{"compound": "SnGe3O8", "space_group": "Immm", "method": "GW (G0W0@r2SCAN)", "calculated band gap [eV]": 3.9}
{"compound": "trigonal ordered Ge0.125Si0.875O2", "space_group": "P3121, trigonal", "method": "HSE06 hybrid DFT", "calculated band gap [eV]": 7.3}
{"compound": "monoclinic Co2MnSe6", "space_group": "C2/m, monoclinic", "method": "HSE06 hybrid DFT", "calculated band gap [eV]": 0.0}
{"compound": "hexagonal zinc telluride", "space_group": "P6422, hexagonal", "system": "biaxially strained by +1.2% in the (11-20) plane", "expt.": "unstrained ZnTe (sphalerite, F-43m): band gap = 2.2 eV", "method": "HSE06 hybrid DFT", "calculated band gap [eV]": 1.3}